r2SCAN+rVV10 predicts that 1L antimonene/Nb2CS2 has a work of separation without relaxation of 0.302 J/m², an equilibrium interlayer distance deq of 3.26 Å, a contact work function of 5.95 eV and a vacuum-level shift ΔE_vac upon sheet adsorption of -0.903 eV. r2SCAN+rVV10 gives 1L phosphorene/Pd(111) (remark: the sheet didn't stay whole) a work of separation without relaxation of 2.84 J/m², an equilibrium interlayer distance deq of 1.96 Å, a contact work function of 5.35 eV and a vacuum-level shift ΔE_vac upon sheet adsorption of -0.774 eV. r2SCAN+rVV10 gives 1L Bi2Te3/IrO2(110) (remark: the sheet didn't stay whole) a work of separation without relaxation of 1.379 J/m², an equilibrium interlayer distance deq of 1.738 Å, a contact work function of 6.006 eV and a vacuum-level shift ΔE_vac upon sheet adsorption of -1.143 eV. r2SCAN+rVV10 predicts that 1L TiS3/IrO2(110) (remark: the sheet didn't stay whole) has a work of separation without relaxation of 1.27 J/m², an equilibrium interlayer distance deq of 1.99 Å, a contact work function of 6.00 eV and a vacuum-level shift ΔE_vac upon sheet adsorption of -1.15 eV. r2SCAN+rVV10 predicts that 1L WSSe (Se side down)/NiSi2(110) has a work of separation without relaxation of 0.353 J/m², an equilibrium interlayer distance deq of 3.42 Å, a contact work function of 5.03 eV and a vacuum-level shift ΔE_vac upon sheet adsorption of 0.452 eV. r2SCAN+rVV10 predicts that 1L WSSe (S side down)/Pt3Sn(111) has a work of separation without relaxation of 0.805 J/m², an equilibrium interlayer distance deq of 2.65 Å, a contact work function of 5.23 eV and a vacuum-level shift ΔE_vac upon sheet adsorption of -1.05 eV. r2SCAN+rVV10 predicts that 1L HfS2/Pt(111) (remark: the sheet didn't stay whole) has a work of separation without relaxation of 1.62 J/m², an equilibrium interlayer distance deq of 2.26 Å, a contact work function of 5.85 eV and a vacuum-level shift ΔE_vac upon sheet adsorption of -0.385 eV. r2SCAN+rVV10 gives monolayer WS2 on Nb2CS2 a work of separation without relaxation of 0.323 J/m², an equilibrium interlayer distance deq of 3.262 Å, a contact work function of 5.784 eV and a vacuum-level shift ΔE_vac upon sheet adsorption of -0.212 eV. r2SCAN+rVV10 gives 1L PdSe2/Pt(100) (remark: the sheet didn't stay whole) a work of separation without relaxation of 2.770 J/m², an equilibrium interlayer distance deq of 1.977 Å, a contact work function of 5.803 eV and a vacuum-level shift ΔE_vac upon sheet adsorption of -0.643 eV. r2SCAN+rVV10 predicts that 1L MoSSe (Se side down)/Rh(110) has a work of separation without relaxation of 1.459 J/m², an equilibrium interlayer distance deq of 2.275 Å and a contact work function of 4.578 eV. r2SCAN+rVV10 predicts that monolayer SnS2 on AuAl2(111) (remark: the sheet didn't stay whole) has a work of separation without relaxation of 2.584 J/m², an equilibrium interlayer distance deq of 1.618 Å and a contact work function of 4.565 eV. r2SCAN+rVV10 predicts that monolayer PdSe2 on In(101) has a work of separation without relaxation of 0.635 J/m², an equilibrium interlayer distance deq of 2.68 Å, a contact work function of 3.94 eV and a vacuum-level shift ΔE_vac upon sheet adsorption of 0.519 eV. r2SCAN+rVV10 gives 1L SnSe/Mg(10-10) a work of separation without relaxation of 0.778 J/m², an equilibrium interlayer distance deq of 2.425 Å, a contact work function of 3.710 eV and a vacuum-level shift ΔE_vac upon sheet adsorption of 0.173 eV. r2SCAN+rVV10 predicts that 1L ZrNCl/Ca2N (remark: the sheet didn't stay whole) has a work of separation without relaxation of 2.34 J/m², an equilibrium interlayer distance deq of 2.17 Å, a contact work function of 3.59 eV and a vacuum-level shift ΔE_vac upon sheet adsorption of 0.638 eV. r2SCAN+rVV10 gives 1L MoSe2/AuAl2(111) a work of separation without relaxation of 0.601 J/m², an equilibrium interlayer distance deq of 2.618 Å and a contact work function of 4.427 eV. r2SCAN+rVV10 gives 1L MoSSe (Se side down)/VTe2 a work of separation without relaxation of 0.290 J/m², an equilibrium interlayer distance deq of 3.659 Å, a contact work function of 4.832 eV and a vacuum-level shift ΔE_vac upon sheet adsorption of 0.748 eV. r2SCAN+rVV10 predicts that 1L MoS2/Ir(111) has a work of separation without relaxation of 1.486 J/m², an equilibrium interlayer distance deq of 2.28 Å, a contact work function of 5.596 eV and a vacuum-level shift ΔE_vac upon sheet adsorption of -0.675 eV. r2SCAN+rVV10 gives monolayer MoSSe (S side down) on AuAl2(111) a work of separation without relaxation of 0.739 J/m², an equilibrium interlayer distance deq of 2.402 Å and a contact work function of 4.464 eV. r2SCAN+rVV10 predicts that monolayer GaTe on Sb(0001) has a work of separation without relaxation of 0.210 J/m², an equilibrium interlayer distance deq of 3.722 Å, a contact work function of 4.071 eV and a vacuum-level shift ΔE_vac upon sheet adsorption of -0.118 eV. r2SCAN+rVV10 gives 1L PdS2/Pt(100) a work of separation without relaxation of 1.889 J/m², an equilibrium interlayer distance deq of 2.228 Å, a contact work function of 5.842 eV and a vacuum-level shift ΔE_vac upon sheet adsorption of -1.076 eV. r2SCAN+rVV10 predicts that monolayer antimonene on RhTe2 has a work of separation without relaxation of 0.414 J/m², an equilibrium interlayer distance deq of 3.05 Å, a contact work function of 5.22 eV and a vacuum-level shift ΔE_vac upon sheet adsorption of -0.884 eV. r2SCAN+rVV10 predicts that 1L SnS/Pt(100) (remark: the sheet didn't stay whole) has a work of separation without relaxation of 2.442 J/m², an equilibrium interlayer distance deq of 2.139 Å, a contact work function of 5.814 eV and a vacuum-level shift ΔE_vac upon sheet adsorption of -1.671 eV. r2SCAN+rVV10 gives 1L arsenene/Au(111) a work of separation without relaxation of 0.913 J/m², an equilibrium interlayer distance deq of 2.54 Å, a contact work function of 5.16 eV and a vacuum-level shift ΔE_vac upon sheet adsorption of -0.794 eV. r2SCAN+rVV10 predicts that monolayer GeSe on Ta(110) (remark: the sheet didn't stay whole) has a work of separation without relaxation of 4.62 J/m², an equilibrium interlayer distance deq of 2.05 Å, a contact work function of 4.96 eV and a vacuum-level shift ΔE_vac upon sheet adsorption of 0.291 eV. r2SCAN+rVV10 gives 1L WSi2N4/Rh(100) a work of separation without relaxation of 0.593 J/m², an equilibrium interlayer distance deq of 2.771 Å, a contact work function of 5.196 eV and a vacuum-level shift ΔE_vac upon sheet adsorption of -1.306 eV. r2SCAN+rVV10 gives monolayer InSe on Re(0001) (remark: the sheet didn't stay whole) a work of separation without relaxation of 2.05 J/m², an equilibrium interlayer distance deq of 2.32 Å and a contact work function of 5.03 eV. r2SCAN+rVV10 gives monolayer MoSe2 on Ca2N a work of separation without relaxation of 1.502 J/m², an equilibrium interlayer distance deq of 2.665 Å, a contact work function of 3.575 eV and a vacuum-level shift ΔE_vac upon sheet adsorption of 0.849 eV. r2SCAN+rVV10 gives 1L SnS/Sb(01-12) a work of separation without relaxation of 0.424 J/m², a contact work function of 4.229 eV and a vacuum-level shift ΔE_vac upon sheet adsorption of -0.138 eV. r2SCAN+rVV10 gives 1L Bi2Se3/Cr(110) (remark: the sheet didn't stay whole) a work of separation without relaxation of 4.83 J/m², an equilibrium interlayer distance deq of 1.88 Å, a contact work function of 4.94 eV and a vacuum-level shift ΔE_vac upon sheet adsorption of 0.0288 eV. r2SCAN+rVV10 gives 1L PtTe2/Zr(0001) (remark: the sheet didn't stay whole) a work of separation without relaxation of 2.23 J/m², an equilibrium interlayer distance deq of 2.41 Å, a contact work function of 4.29 eV and a vacuum-level shift ΔE_vac upon sheet adsorption of 0.368 eV. r2SCAN+rVV10 gives 1L SnO/Ti(0001) (remark: the sheet didn't stay whole) a work of separation without relaxation of 1.842 J/m², an equilibrium interlayer distance deq of 2.493 Å, a contact work function of 4.580 eV and a vacuum-level shift ΔE_vac upon sheet adsorption of -0.740 eV. r2SCAN+rVV10 gives monolayer PtSe2 on Pt(110) a work of separation without relaxation of 1.769 J/m², an equilibrium interlayer distance deq of 2.167 Å, a contact work function of 5.388 eV and a vacuum-level shift ΔE_vac upon sheet adsorption of -0.294 eV.